DFT results

[rev-vdW-DF2] C2H4O2SSe (space group Pc), at 3 GPa: electron effective mass = 0.88 m_e
[AM05] Rb3NaCuI5 (space group Imm2): electron effective mass = 0.29 m_e